Formula; Symmetry; Functional; Finite-temperature volume V at 300 K (r²SCAN+U, vibrations included) [Å³ per atom]
Cu7Mn11O24; P1; r2SCAN+U, at 300 K with vibrations; 10.58